DFT results

CsCl-type PdCa in Pm-3m by r²SCAN -> conventional cell volume 43.04 Å³, number of formula units Z 1, volume per atom 21.52 Å³